Computed values

1. orthorhombic Y₂Ni₂Ga in Immm, no. 71: r²SCAN unit-cell volume (10 atoms) 183.7 Å³
2. tetragonal Ni₂B (dinickel boride) in I4/mcm, no. 140: HSE06 unit-cell volume 102.1 Å³, number of atoms in the cell 12
3. orthorhombic MgSnZn₂O₄ in Pmm2, no. 25: r²SCAN unit-cell volume (8 atoms) 111.0 Å³, volume per atom 13.87 Å³
4. rhombohedral K₃PbPu₃S₈ in R-3m, no. 166: r²SCAN+rVV10 unit-cell volume (hexagonal axes, 45 atoms) 1254 Å³
5. cubic Al₄AsN₃ in P-43m, no. 215: SevenNet-0 (machine-learned potential) unit-cell volume (Z = 1) 108.1 Å³
6. hexagonal Au₂Mg in P6₃/mmc, no. 194: SevenNet-l3i5 (machine-learned potential) unit-cell volume (6 atoms) 107.8 Å³
7. orthorhombic SnPbSi₂O₈ in Cmm2, no. 35: PET-MAD-S 1.6 (machine-learned potential) unit-cell volume (Z = 2) 245.8 Å³
8. In4PAsSb2 in Aem2: PBEsol unit-cell volume 975.6 Å³, number of atoms in the cell 32
9. tetragonal LiMg₆AlO₈ in P4/mmm, no. 123: MACE-MPA-0 (machine-learned potential) unit-cell volume (16 atoms) 150.1 Å³
10. Na2FeAlO4 in P21: r²SCAN+U unit-cell volume (Z = 2) 207.0 Å³
11. SnS2 in I-42d: HSE06+D3 unit-cell volume (12 atoms) 309.0 Å³, volume per atom 25.75 Å³
12. 3R-MoSeS in R3m: vdW-DF-cx unit-cell volume (hexagonal axes) 168.6 Å³, number of atoms in the cell 9
13. orthorhombic Ca₅In₂Si₂ in Cmce, no. 64: r²SCAN unit-cell volume (36 atoms) 1013 Å³
14. monoclinic AlW₅ in C2/m, no. 12: r²SCAN unit-cell volume (12 atoms) 188.5 Å³
15. BeGeAs2 in I-42d: r²SCAN unit-cell volume 316.3 Å³, number of atoms in the cell 16
16. Ta4AlW5 in P4/mmm: PBEsol unit-cell volume (Z = 1) 162.8 Å³
17. orthorhombic Ba₂BiInSe₅ in Cmc2₁, no. 36: r²SCAN+rVV10 unit-cell volume (Z = 4) 1093 Å³
18. monoclinic RbBaScSi₃O₉ in P2₁/c, no. 14: r²SCAN unit-cell volume (60 atoms) 846.0 Å³, volume per atom 14.10 Å³
19. tetragonal AuNi₅Sn₂ in I4/mmm, no. 139: LAK unit-cell volume 227.7 Å³, number of atoms in the cell 16
20. orthorhombic LaAu in Pnma, no. 62: r²SCAN unit-cell volume (Z = 4) 220.9 Å³, volume per atom 27.61 Å³
21. orthorhombic HgCr₂Se₃S in Imm2, no. 44: r²SCAN unit-cell volume (28 atoms) 611.2 Å³, volume per atom 21.83 Å³
22. tetragonal KCdSb in P4/nmm, no. 129: r²SCAN+rVV10 unit-cell volume 188.3 Å³, number of atoms in the cell 6
23. B19 Mg₀.₅Cd₀.₅: LDA unit-cell volume (4 atoms) 78.27 Å³
24. trigonal WSiC₂ in P3m1, no. 156: PBEsol unit-cell volume (Z = 2) 91.15 Å³